Computed values

Calculations on BaPt₂Ga (space group Pmmn, #59) with r²SCAN yield a closest Pt–Ga contact distance of 2.57 Å and a closest Ba–Pt contact distance of 3.32 Å. With HSE06, we obtain for Se_Br in Nb₃SBr₇ (space group P3m1, #156) (3d site at (0.83, 0.17, 0.73)) a (0/−1) charge transition level above the VBM of 1.00 eV and a (0/−1) charge transition level below the CBM of 0.61 eV.